Calculated properties

CdInAlSe4 [I-4], (102) surface | r²SCAN+rVV10 | surface energy 0.66 J/m2
intermetallic LaYGa₄ [I-4m2] | r²SCAN | states at the Fermi level 0.50 per eV per atom
potassium platinum oxide K₂PtO₂ [Cmc2₁] | r²SCAN shifted to the HSE06 gap | refractive index at long wavelengths 1.98 | electronic permittivity 3.91 | refractive index at 589 nm 2.03 | birefringence at long wavelengths 0.185 | birefringence at 589 nm 0.208 | Abbe number 27
lutetium bismuth oxide LuBiO₃ [Pnma], Bi-on-Lu antisite defect | r²SCAN with HSE06 band edges (remark: further charges may be stable) | zero phonon line (electron capture at charge +2) 3.03 eV | relaxation energy (electron capture at charge +2) 1.09 eV | mean phonon energy (electron capture at charge +2) 68 meV | lower bound on the Huang Rhys factor (electron capture at charge +2) 15.9 | classical barrier to nonradiative capture (electron capture at charge +2) 0.87 eV | emission peak if radiative (electron capture at charge +2) 1.94 eV